rev-vdW-DF2 predicts that NbMoTe4 in P-6m2, no. 187 has a unit cell volume (6 atoms) of 155.4 Å³ and a volume per atom of 25.90 Å³. PET-OMAD-S (machine-learned potential) predicts that double perovskite Ba2YSbO6 has a unit-cell volume of 594.8 Å³, a number of formula units Z of 4 and a volume per atom of 14.87 Å³. DFT-PBEsol predicts that CuNbO3 in R-3c, no. 167 has a unit cell volume (hexagonal axes) of 327.2 Å³, a number of atoms in the cell of 30 and a volume per atom of 10.91 Å³. DFT-r2SCAN predicts that Zn2Ga2O5 in P6_3/mmc, no. 194 has a unit cell volume of 195.8 Å³, a number of formula units Z of 2 and a volume per atom of 10.88 Å³.